Calculations on potassium lanthanum copper selenide (KLa2CuSe4) (Cmcm) with r2SCAN+rVV10 yield a m_e* of 0.75 m0.
Calculations on the Cu-Zn-In compound CuZnIn2 (Amm2) with DFT-r2SCAN yield a calculated VBM–CBM gap of 0.00 eV.